DFT results

InCl (indium monochloride) (space group #225) was studied in AFQMC, where its volume of the conventional unit cell (Z = 4) equals 260.7 Å³.
Within PET-MAD-S 1.6 (machine-learned potential), monoclinic Zn4SSeTe2 (space group Cm) is found to have a cell volume of 395.8 Å³ and a number of atoms in the cell of 16.
Al<sub>2</sub>Ni<sub>3</sub>Ti (space group #123) was studied in PET-OMat-S (machine-learned potential), where its unit cell volume (Z = 1) equals 75.15 Å³.
ZrOs (space group Pm-3m) was studied in r2SCAN, where its conventional cell volume (Z = 1) equals 35.06 Å³.